Q: What does r2SCAN with HSE06 band edges give for a vacant Y site (Va_Y) in Y4GeO8 (space group Pnma, No. 62) (on the 4c site with fractional coordinates (0.22, 0.25, 0.03))?
A: The unpaired-electron count n_unp at a net charge of +1 is 0.00, the unpaired-electron count n_unp at a net charge of 0 is 1, the unpaired-electron count n_unp at a net charge of -1 is 0.00, the unpaired-electron count n_unp at a net charge of -2 is 1 and the unpaired-electron count n_unp at a net charge of -3 is 0.00.

Q: What does r2SCAN+rVV10 with HSE06 band edges give for a vacant Al site (Va_Al) in GaAlTe3 (space group Cc, No. 9) (remark: further charges may be stable)?
A: The unpaired-electron count n_unp at a net charge of -1 is 0.00, the unpaired-electron count n_unp at a net charge of -2 is 1 and the unpaired-electron count n_unp at a net charge of -3 is 0.00.

Task: estimate the r2SCAN with HSE06 band edges result for O vacancy in AlVO4 (space group I-4) (remark: further charges may be stable).
Answer: unpaired-electron count n_unp at a net charge of +2 0.00, unpaired-electron count n_unp at a net charge of +1 1 and unpaired-electron count n_unp at a net charge of 0 0.00

Task: estimate the r2SCAN with HSE06 band edges result for a Sb-on-Te substitution (Sb_Te) in wurtzite beryllium telluride.
Answer: unpaired-electron count n_unp at a net charge of 0 1 and unpaired-electron count n_unp at a net charge of -1 0.00